r²SCAN+rVV10 predicts that amorphous SiO2–SrO–Na2O (61.5 mol% SiO2, 26.8 mol% SrO, 11.7 mol% Na2O) (remark: a learned potential made the glass) has a specific heat capacity in the harmonic approximation at 500 K of 0.790 kJ/(kg K) and a specific heat capacity in the harmonic approximation at 600 K of 0.829 kJ/(kg K).